r²SCAN+U gives NaNpF4 [I41/amd] a Np–F nearest-neighbor distance of 2.40 angstrom and a Na–F nearest-neighbor distance of 2.46 angstrom.